{"compound": "SrPbSSe", "space_group": "R3m", "method": "PBEsol", "unit cell volume (hexagonal axes) [Å³]": 334.0, "number of formula units Z": 3}
{"compound": "Au3Cd2", "space_group": "P-3m1, no. 164", "method": "SevenNet-0 (machine-learned potential)", "unit cell volume (5 atoms) [Å³]": 107.3}
{"compound": "InGaTe2", "space_group": "I4/mcm", "method": "PBEsol", "unit cell volume [Å³]": 454.5, "number of atoms in the cell": 16, "volume per atom [Å³]": 28.41}
{"compound": "Mg3Zn2STe4", "space_group": "Cm", "method": "HSE06", "unit cell volume [Å³]": 588.3, "number of atoms in the cell": 20, "volume per atom [Å³]": 29.41}
{"compound": "Na3VO4", "space_group": "P21/m", "method": "r2SCAN", "unit cell volume [Å³]": 213.9, "number of formula units Z": 2}
{"compound": "cubic GeTe", "space_group": "Fm-3m, no. 225", "method": "PBEsol", "unit cell volume [Å³]": 206.2, "number of formula units Z": 4}
{"compound": "CdPbSSe", "space_group": "P-6m2, no. 187", "method": "r2SCAN", "unit cell volume [Å³]": 199.4, "number of atoms in the cell": 8, "volume per atom [Å³]": 24.92}
{"compound": "AlBAs2", "space_group": "Pmn21, no. 31", "method": "HSE06", "unit cell volume (8 atoms) [Å³]": 143.0}
{"compound": "HfTa5C6", "space_group": "P-3m1, no. 164", "method": "r2SCAN", "unit cell volume [Å³]": 136.0, "number of atoms in the cell": 12, "volume per atom [Å³]": 11.33}
{"compound": "Ba3SrAg4Te6", "space_group": "Cm, no. 8", "method": "HSE06", "unit cell volume (28 atoms) [Å³]": 926.5, "volume per atom [Å³]": 33.09}
{"compound": "L12 TiAl3", "space_group": "Pm-3m", "method": "TPSS", "unit cell volume (Z = 1) [Å³]": 61.87}
{"compound": "zinc blende CdS", "space_group": "F-43m, no. 216", "method": "r2SCAN", "unit cell volume (Z = 4) [Å³]": 203.6, "volume per atom [Å³]": 25.45}